First-principles data

Calculations on rock-salt SrTe [Fm-3m] with PET-OMAD-S (machine-learned potential) yield a unit-cell volume (Z = 4) of 288.5 Å³ and a volume per atom of 36.06 Å³.

Calculations on La<sub>3</sub>FeIn [Pm-3m] with PBEsol yield a unit cell volume (Z = 1) of 139.0 Å³ and a volume per atom of 27.81 Å³.

With r2SCAN, we obtain for AgSbO3 [Fd-3m] a conventional cell volume of 1088 Å³ and a number of formula units Z of 16.

With r2SCAN+D4, we obtain for YCuTe<sub>2</sub> [P-3m1] a conventional cell volume of 228.5 Å³ and a number of atoms in the cell of 8.

Calculations on MgCd<sub>4</sub>Se<sub>5</sub> [R3m] with PET-MAD-S 1.6 (machine-learned potential) yield a volume of the conventional unit cell (hexagonal axes) of 849.7 Å³ and a number of formula units Z of 3.

With r2SCAN, we obtain for PaUTi [P6<sub>3</sub>/mmc] a cell volume of 120.8 Å³ and a number of formula units Z of 2.

With r2SCAN, we obtain for K<sub>3</sub>Sr<sub>2</sub>Ca<sub>2</sub>Bi<sub>3</sub>F<sub>20</sub> [Cmm2] a unit cell volume (Z = 2) of 961.2 Å³ and a volume per atom of 16.02 Å³.

Calculations on Sc<sub>4</sub>As<sub>3</sub>Te [Cmmm] with LDA yield a unit cell volume of 325.7 Å³ and a number of formula units Z of 2.

With SevenNet-l3i5 (machine-learned potential), we obtain for PtPdSi [P6<sub>3</sub>/mmc] a volume of the unit cell of 87.71 Å³ and a number of atoms in the cell of 6.

Calculations on Hg<sub>2</sub>SSe [Pmc2<sub>1</sub>] with PBEsol yield a unit-cell volume of 216.5 Å³ and a number of formula units Z of 2.

With PET-MAD-S 1.6 (machine-learned potential), we obtain for Li2CdSiSe4 [I-4] a unit cell volume of 388.1 Å³ and a number of formula units Z of 2.

Calculations on LaScP<sub>2</sub> [R-3m] with r2SCAN yield a unit cell volume (hexagonal axes, Z = 3) of 277.7 Å³.

With r2SCAN, we obtain for Pt2Al3 [P-3m1] a cell volume (5 atoms) of 79.60 Å³.

Calculations on SrNpN2 [R-3m] with r2SCAN yield a unit-cell volume (hexagonal axes, 12 atoms) of 198.5 Å³.

With PBEsol, we obtain for Na<sub>2</sub>ScCl<sub>5</sub> [P4/mmm] a conventional cell volume (8 atoms) of 228.6 Å³.

Calculations on Cr<sub>4</sub>GeSe<sub>8</sub> [R-3m] with r2SCAN yield a unit cell volume (hexagonal axes, Z = 3) of 857.6 Å³.